First-principles data

| Crystal | Symmetry | Method | Result |
|---|---|---|---|
| hexagonal Nb₃Se₄ | P6₃/m | r2SCAN | unit cell volume (Z = 2) 308.3 Å³; volume per atom 22.02 Å³ |
| monoclinic La₂AgZn | Pm | PBEsol | volume of the conventional unit cell 104.2 Å³; number of formula units Z 1; volume per atom 26.04 Å³ |
| cubic Sc (scandium) | Fm3̄m | AM05 | unit cell volume (4 atoms) 95.13 Å³ |
| KN3 | R-3m | vdW-DF-cx | unit cell volume (hexagonal axes, 12 atoms) 244.5 Å³; volume per atom 20.38 Å³ |
| LaIrAs | I41md | r2SCAN+rVV10 | volume of the conventional unit cell 262.9 Å³; number of atoms in the cell 12 |
| monoclinic NiPtTe₁₀ | C2/m | HISS | conventional cell volume 693.5 Å³; number of atoms in the cell 24 |
| orthorhombic IrGe | Pnma | LAK | volume of the conventional unit cell 129.2 Å³; number of atoms in the cell 8 |
| CuPt-ordered InGaP2 | R3m | PET-MAD-S 1.6 (machine-learned potential) | unit cell volume (hexagonal axes) 275.5 Å³; number of formula units Z 3 |
| Fr3RaPt2PbSb3 | Pm | r2SCAN+rVV10 | volume of the conventional unit cell (10 atoms) 389.7 Å³; volume per atom 38.97 Å³ |
| Hf6CN2 | P42/mnm | r2SCAN | volume of the unit cell 281.7 Å³; number of formula units Z 2 |
| cubic CaHF (calcium fluoride hydride) | F4̄3m | TM | unit cell volume 159.6 Å³; number of formula units Z 4; volume per atom 13.30 Å³ |
| orthorhombic ScNiGa₂ | Cmcm | PBEsol | unit cell volume 240.7 Å³; number of atoms in the cell 16 |
| tetragonal CO₂ (carbon dioxide) | P4₂/mnm | rVV10 | volume of the unit cell 83.73 Å³; number of formula units Z 2 |
| orthorhombic CaCdF₄ | Pmmn | PBE | unit cell volume (Z = 2) 166.8 Å³; volume per atom 13.90 Å³ |
| orthorhombic Ti₃Sn | - | vdW-DF2 | unit cell volume 306.3 Å³; number of atoms in the cell 16 |
| cubic ordered Ba₀.₅Sr₀.₂₅Ca₀.₂₅ | F4̄3m | LAK | unit cell volume (16 atoms) 934.5 Å³ |
| tetragonal LaScAg₂F₈ | I4/mmm | PBEsol | volume of the conventional unit cell 337.2 Å³; number of formula units Z 2 |
| Ba4NiNbO8 | Cmmm | PBEsol | unit cell volume (Z = 2) 420.0 Å³ |
| K2NiVBr6 | P21/c | r2SCAN+U | unit cell volume 549.8 Å³; number of formula units Z 2; volume per atom 27.49 Å³ |
| tetragonal SrPdSn₂Ge | I4mm | r2SCAN | conventional cell volume 242.5 Å³; number of atoms in the cell 10; volume per atom 24.25 Å³ |
| cubic In₂O (diindium monoxide) | Pn3̄m | PBEsol+SOC | cell volume 126.7 Å³; number of atoms in the cell 6 |
| rock-salt strontium monosulfide | Fm3̄m | PBEsol | volume of the conventional unit cell 213.4 Å³; number of formula units Z 4 |
| orthorhombic Cd₂SnCuS₄ | Imm2 | r2SCAN+rVV10 | unit cell volume 353.0 Å³; number of formula units Z 2 |
| In2AlP2As | Cm | r2SCAN | volume of the unit cell (24 atoms) 593.3 Å³ |